Computed values

Calculations on magnesium telluride (MgTe) (Cmc21) with AM05 yield a unit cell volume (Z = 4) of 270.5 Å³. Calculations on LiPtGe (P4/nmm) with r2SCAN yield a conventional cell volume of 104.5 Å³ and a number of formula units Z of 2. With r2SCAN, we obtain for Ni6GaGe (Fm-3m) a unit cell volume of 353.6 Å³ and a number of formula units Z of 4. With MACE-MPA-0+D3(BJ) (machine-learned potential), we obtain for Mg4HfSiO8 (F-43m) a volume of the unit cell of 591.7 Å³, a number of formula units Z of 4 and a volume per atom of 10.57 Å³.